Computed values

r²SCAN run on BiPaO4 [Pnna] (remark: without LO-TO splitting) finished: top zone-centre optical mode = 774 cm^-1
PBEsol run on trigonal Ca3Bi2 (calcium bismuthide) [P-3m1, no. 164] (remark: without LO-TO splitting) finished: top zone-centre optical mode = 173 cm^-1
PET-OMAD-S (machine-learned potential) run on Lu3InC [Pm-3m] (remark: without LO-TO splitting) finished: top zone-centre optical mode = 388 cm^-1
PBEsol run on B2 YZn [Pm-3m, no. 221] (remark: without LO-TO splitting) finished: top zone-centre optical mode = 145 cm^-1
PET-OMAD-S (machine-learned potential) run on tetragonal Ca2Bi [I4/mmm, no. 139] (remark: without LO-TO splitting) finished: top zone-centre optical mode = 216 cm^-1
r²SCAN run on trigonal Hf2ZrCN2 [P-3m1, no. 164] (remark: without LO-TO splitting) finished: top zone-centre optical mode = 619 cm^-1
PBEsol run on dolomite-type SrB2SnO6 (remark: without LO-TO splitting) finished: top zone-centre optical mode = 1221 cm^-1
r2SCAN+rVV10 run on monoclinic Ca3Mg2P8 [C2/m, no. 12] (remark: without LO-TO splitting) finished: top zone-centre optical mode = 478 cm^-1
r²SCAN run on rhombohedral Ba2Sr2Ti3GeO12 [R-3m, no. 166] (remark: without LO-TO splitting) finished: top zone-centre optical mode = 784 cm^-1
r²SCAN run on Hf3H2F10 [P-1] (remark: without LO-TO splitting) finished: top zone-centre optical mode = 1548 cm^-1
Stillinger-Weber (force field) run on Zn2SSe [P3m1], +1.6% biaxial strain in the (0001) plane (remark: without LO-TO splitting) finished: top zone-centre optical mode = 437 cm^-1
PET-OMAD-S (machine-learned potential) run on tetragonal CdZnO2 [P-4m2, no. 115] (remark: without LO-TO splitting) finished: top zone-centre optical mode = 501 cm^-1